Ba3Bi2MgO9 [P-3m1]; r²SCAN+SOC (remark: The undoped crystal's own electrons and holes change the coefficient by 10 μV/K or more up to 10²¹ per cm³ at 300 K, up to 10²¹ at 600 K and up to 10²¹ at 900 K, and the second set's often at heavier doping and lower temperature too. Those values, of which some even have their sign reversed, hang on the overlap, and on giving electrons and holes the same relaxation time. r2SCAN can close a real gap. HSE06 gives these bands a gap of 0.74 eV); Seebeck coefficient S (undoped, DOS scattering, 300 K): -39 μV K⁻¹; Seebeck coefficient S (undoped, DOS scattering, 600 K): -37 μV K⁻¹; Seebeck coefficient S (undoped, DOS scattering, 900 K): -37 μV K⁻¹
PbSe2 [Pa-3, #205], biaxial ε∥ = +1.2%, (111) plane; HSE06; wavenumber of the lowest-lying optical phonon at the Brillouin zone centre (negative if imaginary): 14.93 1/cm
Rb4OI2 [I4/mmm]; r²SCAN+SOC; spin splitting of the valence band: 0.00 meV; k-linear spin-splitting coefficient of the valence band: 0.00 eV Å; spin splitting of the conduction band: 0.00 meV; conduction-band spin-splitting constant α: 0.00 eV Å
RuRh3In4 [P4/mmm, #123]; r²SCAN; intraband plasma frequency: 4.09 eV; square root of the mean-square Fermi velocity: 6.59 ×10⁵ m/s; ρλ: 21.6 ×10⁻¹⁶ Ω m²; smallest principal plasma frequency: 3.99 eV; maximum plasma frequency: 4.14 eV; resistivity–mean free path product along the best axis: 20.8 ×10⁻¹⁶ Ω m²
β-HfB2O5; r²SCAN; energy separation between the two highest valence bands: 0.00 eV
AlP/GaP on Al0.25Ga0.75P(001); HSE06+SOC; ΔEc (GaP relative to AlP): 0.591 eV; ΔEv (AlP relative to GaP): -0.606 eV; computed band gap Eg of AlP: 2.216 eV; computed band gap Eg of GaP: 2.200 eV [experiment: the interface of AlP with GaP (zincblende): valence band offset = 0.55 eV (GaP's edge is the higher)]
Fr2NiVS4 [Fddd, #70]; r²SCAN+rVV10; E above hull: 0.0 meV per atom; ρ: 4.84 g/cm^3; E_form (SOC): -1.200 eV per atom
Ca2TeO5 [C2/c], at 600 K; r²SCAN; κL,a: 2.5 W/m-K; phonon thermal conductivity along b: 2.4 W/m-K; κph ∥ c: 3.3 W/m-K
BiCoSe [P2_13, #198], cobalt monovacancy; r²SCAN with HSE06 band edges (remark: further charges may be stable); (1+/1−) CTL above the VBM: 0.40 eV; (1+/1−) CTL below the CBM: 0.42 eV
La4Bi2Sb [I-42d, #122]; r²SCAN+rVV10; bulk modulus: 50 GPa
film of HfW2 on GaAs(110); r²SCAN with HSE06 band edges (remark: this method failed its lab check); Schottky barrier height for electrons: 0.48 eV; Schottky barrier height for holes: 0.75 eV
ZrGe [Pnma], Ge migration by the interstitial mechanism, path: the easiest that leads in all three directions; r²SCAN on a learned potential's paths; migration energy for three-dimensional diffusion: 1.42 eV
Sr2TeBr2 [R-3m, #166]; r²SCAN+rVV10; formation energy: -2.23 eV per atom
V5Ge3 [P6_3/mcm, #193]; r²SCAN (remark: without LO-TO splitting); highest-frequency Γ mode without LO–TO splitting: 348 1/cm
Ge2SiO6 [P4_2/mnm, #136], temperature: 300, grain: 20; Boltzmann equation in r²SCAN; average κL at 300 K (BTE, r2SCAN): 36.43 W/m-K; lowest principal lattice thermal conductivity at 300 K from the phonon Boltzmann equation with r2SCAN force constants: 33.65 W/m-K; max/min LTC anisotropy at 300 K (DFT-r2SCAN + BTE): 1.25; ⟨Γ/ω⟩ (phonon BTE, r2SCAN, 300 K): 0.73 %; off-diagonal share of the lattice thermal conductivity at 300 K from r2SCAN Boltzmann transport: 1.32 %; average lattice thermal conductivity at 300 K for a grain size of 20 nm (r2SCAN): 10.2 W/m-K
KNa2Au3SbP [R3m, #160]; LDA; wavenumber of the lowest-lying optical phonon at the Brillouin zone centre (negative if imaginary): 42.19 1/cm